Calculated properties

We ran r2SCAN+rVV10 on amorphous Si56Zr24Al20 oxynitride with 10% N (remark: a learned potential made the glass; this method failed its lab check; its conductivities tend to be low) and found that its thermal conductivity at 600 K from Allen-Feldman theory is 1.03 W/(m·K).
We ran r2SCAN on ScGeO (space group P4/nmm, tetragonal) and found that its DOS within ~0.4 eV of E$_{F}$ is 0.183 states/eV per atom.
When Cu$_{4}$Zn (space group C2/m, monoclinic) is calculated with r2SCAN, the real part of the dielectric function at 633 nm is -13 and the imaginary part of the relative permittivity at 633 nm is 3.6.
We ran r2SCAN on SiNCl (space group Pca21) and found that its average volume per atom is 18.1 Å^3/atom.
We ran PBEsol on TaCuAl (space group Imma, orthorhombic) and found that its average volume per atom is 14.2 Å^3/atom.
When Cs$_{2}$PuCl$_{5}$ (space group Pnma, orthorhombic) is calculated with r2SCAN+U, the hull distance is 1 meV per atom and the calculated density is 3.98 g cm⁻³.
We ran r2SCAN+rVV10 on MgZrSb2 (space group Imm2) and found that its Fermi-level density of states g(E$_{F}$) in the presence of SOC is 0.21 per eV per atom.
When Zr4Nb4Al3Ga (space group Amm2) is calculated with HSE12s (remark: doubtful: the cell and its end members may not have kept one structure), the energy of mixing ΔE$_{mix}$ (reference states: ZrNbGa and ZrNbAl, both in space group I4/mmm) is 0.609 meV per atom.
When Hf$_{3}$Te$_{2}$SH$_{3}$Br$_{3}$ (space group Cm, monoclinic) is calculated with MACE-MPA-0+D3(BJ) (machine-learned potential), the bulk modulus is 42 GPa.
We ran r2SCAN+U on Rb$_{4}$NaCe$_{3}$O$_{8}$ (space group R-3m, rhombohedral) and found that its μ$_{0M}$ is 0.040 T and its P(E$_{F}$) is 100 %.
When Na$_{5}$BiSe$_{4}$ (space group Immm, orthorhombic) is calculated with r2SCAN+rVV10 shifted to the HSE06 gap, the calculated onset energy in excess of the band gap E$_{g}$ is 0.23 eV, the direct absorption onset at α = 10 μm⁻¹ is 2.84 eV, the α at 589 nm (direct transitions only) is 0.00 per μm and the photovoltaic efficiency limit of a 0.5 μm film from direct optical transitions is 17.1 %.
When Pm-3m MgPd(110) on F-43m ZnS(110) is calculated with r2SCAN+rVV10, the shortest nearest-neighbor distance across the interface is 2.48 angstrom and the interfacial dipole is -0.31 eV.
We ran r2SCAN on Hf4ZrMo (space group C2/m) and found that its ε″ (interband, 0.5 eV) is 94, its ε″ (interband, 0.75 eV) is 57, its ε″ (interband, 1 eV) is 39, its ε″ (interband, 1.25 eV) is 27, its ε″ (interband, 1.5 eV) is 20 and its ε″ (interband, 2 eV) is 16.
When TlGdSe$_{2}$ (space group R-3m, rhombohedral) is calculated with r2SCAN+rVV10, the Curie–Weiss temperature is -17 K.
We ran r2SCAN on Pt4AgTiCu4 (space group Pmmm) and found that its average volume per atom is 14.0 Å^3/atom.
When PtCo$_{3}$Ga$_{4}$ (space group R3, rhombohedral) (on the lattice of PtPd3Ga4) is calculated with LAK, the calculated bandgap energy is 0.00 eV.